Calculated properties

Calculations on Pt₂ZnCu₅ in I4/mmm, no. 139 with HSE yield a volume of the unit cell (Z = 2) of 207.6 Å³ and a volume per atom of 12.97 Å³. Calculations on MgSc₂O₄ in Fd3̄m, no. 227 with OFR2 yield a unit cell volume (56 atoms) of 664.3 Å³ and a volume per atom of 11.86 Å³. With r²SCAN, we obtain for W₃Mo₆Mn₂Cr in Imm2, no. 44 a cell volume of 348.8 Å³ and a number of atoms in the cell of 24. Calculations on thenardite-type cadmium orthosilicate with vdW-DF2 yield a cell volume V of 761.6 Å³, a number of atoms in the cell of 56 and a volume per atom of 13.60 Å³. With PET-OMat-S+D3(BJ) (machine-learned potential), we obtain for C₁₀H₂₀MgO₁₂ in P1̄, no. 2 a cell volume of 368.5 Å³, a number of formula units Z of 1 and a volume per atom of 8.570 Å³. With GGA-PBE, we obtain for IrMoO₅ in Amm2, no. 38 a volume of the unit cell (14 atoms) of 185.9 Å³. With RPBE+D3, we obtain for delta-GaSe in P63mc a volume of the unit cell (16 atoms) of 407.4 Å³ and a volume per atom of 25.46 Å³. Calculations on CoNbVO₆ in P1, no. 1 with SevenNet-l3i5 (machine-learned potential) yield a cell volume (9 atoms) of 110.2 Å³. Calculations on TaOSe in Cmmm, no. 65 with r²SCAN yield a cell volume (Z = 4) of 198.0 Å³. With r2SCAN+rVV10, we obtain for β-diindium triselenide a unit cell volume (hexagonal axes) of 382.3 Å³ and a number of atoms in the cell of 15. With MACE-MPA-0 (machine-learned potential), we obtain for Sr₂As₂O₂Se₃ in C2/m, no. 12 a volume of the unit cell of 414.2 Å³ and a number of atoms in the cell of 18. Calculations on Zn₆S₄SeTe in P3m1, no. 156 with GGA-PBEsol yield a cell volume (Z = 1) of 253.0 Å³. Calculations on RhPdCu₃ in Cm, no. 8 with r²SCAN yield a unit-cell volume (20 atoms) of 254.8 Å³. Calculations on CoAuCu in P3m1, no. 156 with EAM (force field) yield a unit cell volume (3 atoms) of 40.81 Å³. With rigid-ion Morse (force field), we obtain for SrAl2ZrO6 in I-42m a conventional cell volume (20 atoms) of 206.7 Å³. Calculations on Ni2SeO in P4/mmm with CHGNet 0.3.0 (machine-learned potential) yield a unit cell volume of 49.09 Å³ and a number of formula units Z of 1.